crystal; symmetry; case; theory; result
Li2Sr8B20O36(B2O5)(OH)2; P-1, #2; -; r2SCAN; inverse volume compressibility 78.5 GPa
Pu5Ru3; I4/mcm, #140; 99Ru Mössbauer effect; r2SCAN; average Mössbauer isomer shift (IS) referenced to ruthenium metal 0.21 mm/s
Sc2Pd9Zn; P4/mmm, #123; -; r2SCAN; "unscreened free-carrier plasma energy ħω_p 4.06 eV; lowest bare plasma energy over all polarisations 2.96 eV; lowest plasmon frequency 9.09 eV; α_s (opaque sample) 42 %; daylight transmission at 10 nm thickness 13 %; bandwidth of hyperbolic dispersion 0.00 eV"
NaClO2·3H2O; P-1, #2; -; r2SCAN+rVV10; "phonon contribution to the Helmholtz free energy (T = 50 K) 178 meV atom⁻¹; phonon contribution to the Helmholtz free energy (T = 100 K) 176 meV atom⁻¹; phonon contribution to the Helmholtz free energy (T = 200 K) 167 meV atom⁻¹; phonon contribution to the Helmholtz free energy (T = 298 K) 153 meV atom⁻¹; phonon contribution to the Helmholtz free energy (T = 600 K) 81 meV atom⁻¹; phonon contribution to the Helmholtz free energy (T = 1000 K) -57 meV atom⁻¹"
Ba3SrY8Cu4O20; Pm, #6; -; r2SCAN; "C44 52.6 GPa; C55 89.3 GPa; C66 52.9 GPa; C15 0.1 GPa; C25 -0.1 GPa; C35 1.5 GPa"
TaRh5Ga4; P4/mmm; (110) surface, 6.2 Å film; r2SCAN; "average distance from each atom to its closest neighbor 2.563 angstrom; film thickness measured between the outermost atomic centers 4.538 angstrom; minimum interatomic distance 2.513 angstrom"
SnTa2O6; C2/c, #15; In incorporated on the Sn sublattice (In_Sn); r2SCAN with HSE06 band edges; "number of unpaired electrons in the +1 charge state 0.00; number of unpaired electrons in the 0 charge state 1; number of unpaired electrons in the -1 charge state 0.00"
BaPt; P6_3/mmc, #194; -; r2SCAN; resistivity–mean free path product along the worst axis 51.7 ×10⁻¹⁶ Ω m²
Mn2RhIr; I4/mmm, #139; -; r2SCAN; "real relative permittivity (n² − k²) at 633 nm 13; imaginary dielectric function ε_2(633 nm) 41"
Li4CaBi2; R-3m, #166; -; r2SCAN shifted to the HSE06 gap + spin-orbit coupling; "calculated absorption edge offset above E_g 0.67 eV; direct absorption edge (α = 10 μm⁻¹) 1.82 eV; direct contribution to the absorption coefficient at 589 nm 24 per μm; ideal solar cell efficiency for a 0.5 μm thick absorber with direct absorption only 6.8 %"
(102) AgMg2AlTe4 surface; I-42m, #121; -; r2SCAN+rVV10; surface ionization potential (IP) 5.6 eV
ZrMo2O8; C2/m, #12; -; r2SCAN+rVV10 shifted to the HSE06 gap; "principal refractive index at 589 nm (37° from a) 2.13; index of refraction along b at a wavelength of 589 nm 2.20; index of refraction at 589 nm for light polarized 41° from the c-axis 2.24"